We ran DFT-r2SCAN on Bi₃HfTi₃ (R3̄) and found that its net moment is 0.47 μB per atom.
We ran PBEsol+DMFT on Mo₂Se₁₀Sn₂V (P3̄m1) (with the lattice vectors of Sn₂VMo₂S₁₀) and found that its largest lasting moment of a d shell in the paramagnet is 1.025 μB, its largest instantaneous moment of a d shell is 2.079 μB and its mass enhancement of the quasiparticles is 1.636.
When N vacancy in SrBe2N2 (I4/mcm) is calculated with r²SCAN with HSE06 band edges (remark: further charges may be stable), the emission width at 300 K (electron capture at charge +2) is 0.61 eV.
When Au₂Ga₃In (P4̄m2) is calculated with DFT-r2SCAN, the mean interband ε2 from 800 to 2500 nm is 34.
We ran DFT-r2SCAN on Ba3PtAu (Cmmm) and found that its computed band gap with spin-orbit coupling is 0.00 eV.
When AcAmN₂ (R3̄m) is calculated with DFT-r2SCAN, the mean Bader charge (Ac) is 1.82 e, the mean Bader charge (Am) is 1.70 e and the mean Bader charge (N) is -1.76 e.
When a neutral Zr vacancy (5-fold site) in Zr2Sb (I4/mmm) (30-atom cell, Zr-rich) is calculated with DFT-r2SCAN, the defect formation energy is 2.13 eV.
When As₂CRb₂ (C2/m) is calculated with DFT-PBEsol, the mean electronic relative permittivity is 4.364 and the long-wavelength refractive index (mean over directions) is 2.089.
When conduction-band electrons in Ba₂O₈Ti₃ (C2/m) is calculated with HSE06 with spin–orbit coupling, the Seebeck coefficient at 300 K (doping 1e+18 per cm³) is -712 μV/K, the Seebeck coefficient at 300 K (doping 1e+19 per cm³) is -514 μV/K, the Seebeck coefficient at 300 K (doping 1e+20 per cm³) is -318 μV/K and the Seebeck coefficient at 300 K (doping 1e+21 per cm³) is -132 μV/K.
We ran DFT-HSE06 on FeNi₂Pt (I4/mmm) and found that its computed band gap is 0.00 eV.
We ran DFT-r2SCAN on Fe₂Sb₃Te (Pm) and found that its resistivity times mean free path along worst axis is 89.7 ×10⁻¹⁶ Ω m² and its spin polarisation of current is -8 %.
When Ca2SSe (R3m) is calculated with PET-OMAD-S (machine-learned potential), the volume is 24.0 Å³ per atom.
We ran rev-vdW-DF2 on marcasite iron disulfide (Pnnm) and found that its computed smallest direct gap is 1.203 eV.
We ran rev-vdW-DF2 on S₃Sn₂Te (P3m1) and found that its lowest optical phonon at the zone centre (negative if imaginary) is 29.60 cm⁻¹.
When Ba₃Bi₄In₄ (Immm) is calculated with r²SCAN+rVV10 (remark: metallic, and in good metals electrons carry most of the heat), the bulk over shear modulus is 2.99, the longitudinal sound speed is 2.60 km/s, the transverse sound speed is 1.25 km/s, the mean sound speed is 1.41 km/s, the Debye temperature is 128 K and the minimum lattice thermal conductivity is 0.27 W/(m K).
When the point defect C_O in O₈PbSe₂U (Pmc2₁) (4c (0.35, 0.35, 0.61)) is calculated with DFT-HSE06 (remark: further charges may be stable), the transition level above valence band (+4/+1) is 1.47 eV, the transition level below conduction band (+4/+1) is 2.08 eV, the transition level above valence band (+1/0) is 1.50 eV and the transition level below conduction band (+1/0) is 2.05 eV.